Calculated properties

Task: estimate the r²SCAN+rVV10 result for Sc4C3 (I-43d, no. 220).
Answer: unit-cell volume (28 atoms) 370.4 Å³ and volume per atom 13.23 Å³

Task: estimate the r²SCAN result for Al2Ba3O6 (I4/mmm, no. 139).
Answer: volume of the unit cell 325.0 Å³, number of formula units Z 2 and volume per atom 14.77 Å³

Q: What does r²SCAN give for VCuRh2 (Fm-3m, no. 225)?
A: The cell volume V (Z = 4) is 207.3 Å³.

Q: What does r²SCAN give for ordered Zr0.5Ti0.5O2 (Pmn21, no. 31)?
A: The cell volume (12 atoms) is 227.2 Å³.